A silicon monovacancy in PtSiSb in Pbca was studied in r2SCAN with HSE06 band edges, where its unpaired electrons (charge 0) equals 0.00 and its unpaired electrons (charge -1) equals 1.
Ba vacancy in BaMg2P2 in P-3m1 was studied in r2SCAN+rVV10 with HSE06 band edges, where its unpaired electrons (charge -1) equals 1 and its unpaired electrons (charge -2) equals 0.00.
A tellurium monovacancy in KLaTe2 in R-3m was studied in r2SCAN+rVV10 with HSE06 band edges (remark: further charges may be stable), where its unpaired electrons (charge +2) equals 0.00 and its unpaired electrons (charge +1) equals 1.
Interstitial Zn in Rb2ZnH4 in Pnma was studied in r2SCAN with HSE06 band edges, where its unpaired electrons (charge +2) equals 0.00, its unpaired electrons (charge +1) equals 1, its unpaired electrons (charge 0) equals 0.00 and its unpaired electrons (charge -1) equals 1.
Within r2SCAN+rVV10 with HSE06 band edges, nitrogen on the selenium site in Hg3Se2Cl2 in I213 is found to have a unpaired electrons (charge +3) of 2, a unpaired electrons (charge +2) of 1, a unpaired electrons (charge +1) of 0.00, a unpaired electrons (charge 0) of 1 and a unpaired electrons (charge -1) of 0.00.
Within r2SCAN with HSE06 band edges, molybdenum on the tantalum site in BaTaF7 in Pa-3 (remark: Its formation energy is below zero at every Fermi level, so either the crystal takes up this defect in bulk, or a competing phase that would limit it isn't listed) is found to have a unpaired electrons (charge +1) of 0.00, a unpaired electrons (charge 0) of 1 and a unpaired electrons (charge -1) of 2.
N on O's site in calcium ferrite-type MgAl2O4 in Pnma (site 4c at 0.3 0.25 0.83) was studied in r2SCAN with HSE06 band edges, where its unpaired electrons (charge +1) equals 2, its unpaired electrons (charge 0) equals 1 and its unpaired electrons (charge -1) equals 0.00.
Within r2SCAN with HSE06 band edges, chlorine on the oxygen site in NaPrO2 in I41/amd (remark: further charges may be stable) is found to have a unpaired electrons (charge +1) of 0.00 and a unpaired electrons (charge 0) of 1.